BeB₇P₈ (F4̄3m, #216), spin-orbit: if heavy / r²SCAN / phonon-limited resistivity at 300 K along the most conductive direction (r2SCAN, with any spin-orbit correction): 29.14 μΩ-cm / maximum-to-minimum directional resistivity ratio from r2SCAN with any spin-orbit coupling correction: 1.00 / phonon-limited resistivity at 77 K from the Ziman formula (r2SCAN, including any spin-orbit correction): 1.66 μΩ-cm / phonon-limited TCR at 300 K (r2SCAN, including any SOC correction): 0.563 % per K / Drude relaxation time at 300 K (r2SCAN, with any spin-orbit correction): 13.2 fs / Drude plasma frequency from r2SCAN, SOC-corrected where applicable: 3.57 eV